Computed values

Crystal; Theory; Remark; VBM of the bottom layer relative to the top layer [eV]
1L-Mo0.25W0.75Te2/1L-MoSeS; r²SCAN+rVV10 with HSE06 band edges; this method failed a lab check: barrier for holes; -1.371
1L-WTeSe/1L-WSTe; r²SCAN+rVV10 with HSE06 band edges; this method failed a lab check: barrier for holes; 0.723
1L-HgI2/1L-Mo0.75W0.25S2; r²SCAN+rVV10 with HSE06 band edges; this method failed a lab check: barrier for holes; 0.296
1L-HfS2/1L-WTeS; r²SCAN+rVV10 with HSE06 band edges; this method failed a lab check: barrier for holes; 0.828
1L-Mo0.5W0.5S2/1L-WS2; r²SCAN+rVV10 with HSE06 band edges; this method failed a lab check: barrier for holes; 0.228
ZrSe3 on PdSe2; r²SCAN+rVV10 with HSE06 band edges; this method failed a lab check: barrier for holes; -0.155
1L-Sb2Te3/1L-phosphorene; r²SCAN+rVV10 with HSE06 band edges; this method failed a lab check: barrier for holes; -0.160